When Tl2MgS4 [Fd-3m] is calculated with r2SCAN+rVV10, the shear modulus is 17 GPa and the Young's modulus is 46 GPa.

We ran DFT (r2SCAN) on Ca5YIn6 [Immm] and found that its shear modulus is 23.3 GPa, its Young's modulus is 59.0 GPa, its Poisson ratio is 0.26, its density is 4.85 g/cm³, its hydrostatic bulk modulus is 41.5 GPa and its universal anisotropy index is 3.1.

When Zr2O3 [Pnma] is calculated with DFT (r2SCAN), the shear modulus is 138 GPa, the Young's modulus is 345 GPa, the Poisson ratio is 0.25, the density is 6.86 g/cm³, the hydrostatic bulk modulus is 224 GPa and the universal anisotropy index is 0.19.

We ran r2SCAN+U on monoclinic Fe7Ti3O15 [#9] and found that its shear modulus is 78 GPa and its Young's modulus is 206 GPa.

When NaAlSnP2 [Pnma] is calculated with r2SCAN+rVV10, the shear modulus is 25 GPa and the Young's modulus is 64 GPa.

When triclinic lithium titanyl phosphate [#2] is calculated with DFT (r2SCAN), the shear modulus is 52.3 GPa, the Young's modulus is 132 GPa, the Poisson ratio is 0.26, the density is 3.18 g/cm³, the hydrostatic bulk modulus is 86.1 GPa and the universal anisotropy index is 1.1.

When BaNi(SeO4)2 [R-3] is calculated with r2SCAN+U, the shear modulus is 33.6 GPa, the Young's modulus is 83.9 GPa, the Poisson ratio is 0.25, the density is 4.90 g/cm³, the hydrostatic bulk modulus is 52.6 GPa and the universal anisotropy index is 1.1.

When trigonal Bi2In2Se5 [#164] is calculated with r2SCAN+rVV10, the shear modulus is 17 GPa and the Young's modulus is 43 GPa.